Al6TaV3O16 in P-1 | hybrid DFT (HSE06) | elastic modulus E at the HSE06 level: 332 GPa | elastic shear modulus μ at the HSE06 level: 131 GPa | volumetric elastic modulus: 239 GPa
Be₃(BO₃)(CO₃)(OH) in P1, triclinic | hybrid DFT (HSE06) | elastic modulus E at the HSE06 level: 158 GPa | elastic shear modulus μ at the HSE06 level: 63 GPa | B (HSE06): 104 GPa | specific modulus: 67.4 GPa cm³/g